Simulation summary

| crystal | space group | theory | result |
|---|---|---|---|
| CaCo2B2 | I4/mmm | DFT-r2SCAN | cell volume (Z = 2) 123.5 Å³ |
| Li4Ti4Ni5Ge5 | I-4 | r²SCAN+rVV10 | cell volume (Z = 2) 474.1 Å³ |
| Si3GeS4Se4 | P1 | r²SCAN+D3(BJ) | cell volume 303.1 Å³; number of atoms in the cell 12 |
| In3PAsSb | Pm | DFT-PBEsol | cell volume (12 atoms) 350.9 Å³ |